BaAgOS (space group C2/m, monoclinic) was studied in HSE06, where its net moment equals 0.00 μB/formula unit. Within PBE, FePtNi (space group P3m1, trigonal) (remark: another spin order may be lower) is found to have a net moment of 3.78 μB/formula unit.